DFT results

scheelite LuNbO4 (I41/a) | MACE-MPA-0+D3(BJ) (machine-learned potential) | formation energy -3.34 eV atom⁻¹
CoAuSn4 (P4/mmm) | TPSS (remark: doubtful: it includes the strain energy of another functional's geometry) | formation energy -0.10 eV atom⁻¹
NbFe2Au7 (P4/mmm) | DFT-r2SCAN | formation energy 0.06 eV atom⁻¹
IrTe2 (Pa-3) | DFT-r2SCAN | formation energy -0.25 eV atom⁻¹
NdFe4P12 (Im-3) | DFT-r2SCAN | formation energy -0.54 eV atom⁻¹
Sn5Se7 (C2/m) | r2SCAN+rVV10 | formation energy -0.43 eV atom⁻¹
Nb3Ag (Pm-3n) | PET-OMat-S (machine-learned potential) | formation energy 0.20 eV atom⁻¹
NiRu (P4/mmm) | DFT-r2SCAN | formation energy 0.19 eV atom⁻¹